Simulation summary

compound & symmetry & system & functional & remark & result \\
\hline
Zr2N2S & P-3m1 & holes & r2SCAN + SOC & The undoped crystal's own electrons and holes change the coefficient by 10 μV/K or more up to 10¹⁸ per cm³ at 900 K, and the second set's often at heavier doping and lower temperature too. Those values hang on the gap, and on giving electrons and holes the same relaxation time. r2SCAN usually makes a gap too narrow. HSE06 gives these bands a gap of 1.42 eV & Seebeck coefficient at 600 K (doping 1e+18 per cm³) 499 μV/K; Seebeck coefficient at 600 K (doping 1e+19 per cm³) 305 μV/K; Seebeck coefficient at 600 K (doping 1e+20 per cm³) 137 μV/K; Seebeck coefficient at 600 K (doping 1e+21 per cm³) 54 μV/K \\
triclinic C$_{20}$H$_{14}$N$_{2}$ & P$\bar{1}$ & - & r2SCAN+rVV10 & - & elastic constant (C44) 9.2 GPa; elastic constant (C55) 8.9 GPa; elastic constant (C66) 16.8 GPa; elastic constant (C14) 5.2 GPa; elastic constant (C15) 4.0 GPa; elastic constant (C16) 8.8 GPa \\
R$\bar{3}$c Zr$_{3}$O(0001) deposited on R$\bar{3}$m Bi$_{2}$Te$_{2}$S(0001) & - & - & r2SCAN+rVV10 & this method failed a lab check: work of separation & work of separation 2.08 J/m² \\
monoclinic Ca$_{2}$RhZn & P2$_{1}$/m & - & DFT-r2SCAN & - & mean Bader basin volume (Ca) 15.7 Å³; mean Bader basin volume (Rh) 36.3 Å³; mean Bader basin volume (Zn) 28.1 Å³ \\
orthorhombic BaAg$_{2}$GaS$_{4}$ & I222 & - & DFT-r2SCAN & - & field gradient Vzz (Ga) 0.59 ×10²¹ V/m²; field gradient's asymmetry (Ga) 0.61; quadrupole coupling size (Ga) 2.43 MHz; highest NQR line (Ga) 1.29 MHz; field gradient Vzz (S) -11.3 ×10²¹ V/m²; field gradient's asymmetry (S) 0.24 \\
I4/mmm WSi$_{2}$(110) deposited on I4/mcm Zr$_{2}$Ni(110), coincidence cell 2 & - & - & r2SCAN+rVV10 & - & work of separation 4.07 J/m²; shortest distance across 2.72 Å; contact potential 0.832 eV \\
CaMgIn & P-62m & - & DFT-r2SCAN & - & interband ε2 (0.5 eV) 24; interband ε2 (0.75 eV) 9.8; interband ε2 (1 eV) 30; interband ε2 (1.25 eV) 56; interband ε2 (1.5 eV) 43; interband ε2 (2 eV) 19 \\
anti-CdI2-type Ti2O & P-3m1 & - & DFT-r2SCAN & - & interband ε2 (3 eV) 13; interband ε2 (5 eV) 6.4 \\